First-principles data

Crystal	Space group	Theory	Result
Be₃Cd₅S₇Te	Cm	r2SCAN	conventional cell volume (Z = 2) 695.1 Å³
As₄ScY₂Zr	P2/m	r2SCAN	conventional cell volume 178.8 Å³; number of formula units Z 1; volume per atom 22.35 Å³
Ag₂CoCuO₄	P2/m	r2SCAN+U	conventional cell volume 90.24 Å³; number of atoms in the cell 8
In₂N₅Sc₂Y	R3m	MACE-MPA-0 (machine-learned potential)	conventional cell volume (hexagonal axes, 30 atoms) 384.1 Å³